Fe9Co2Pd [P4/mmm] was studied in SevenNet-0 (machine-learned potential), where its bulk modulus equals 240 GPa.
Within r2SCAN+rVV10, AuSn4(001)/InGaO3(0001) (remark: this method failed a lab check: work of separation) is found to have a work of separation of 1.51 J/m².
TaNb6Ir [Pm-3] was studied in DFT-r2SCAN, where its absorption of a small sphere in water (400 to 700 nm) equals 10 μm²/μm³ and its absorption of a small sphere in water (700 to 1350 nm) equals 3.4 μm²/μm³.
Cu2In2STe3 [C2] was studied in DFT-PBEsol, where its volume equals 27.1 Å³ per atom.